[SevenNet-l3i5+D3(BJ) (machine-learned potential)] BaSrTi2O6 (space group Imm2): unit cell volume (20 atoms) = 251.5 Å³
[DFT (PBEsol)] NiWO4 (space group P2/c) (remark: not the ground state): unit cell volume = 124.7 Å³, number of formula units Z = 2